Compound	Symmetry	Theory	Energy relative to the P-31c order [meV/atom]
GeO$_6$TaY	#162	r2SCAN meta-GGA	18.64